DFT results

## Mg2NiCu5 in P4/mmm
DFT (r2SCAN) results
interband ε2 (0.5 eV): 58
interband ε2 (0.75 eV): 31
interband ε2 (1 eV): 24
interband ε2 (1.25 eV): 23
interband ε2 (1.5 eV): 19
interband ε2 (2 eV): 11

## CsOs(PO4)2 in P-3, 189Os Mössbauer spectrum
DFT (r2SCAN) results
isomer shift against a source of ¹⁸⁹Ir (Os): 0.28 mm/s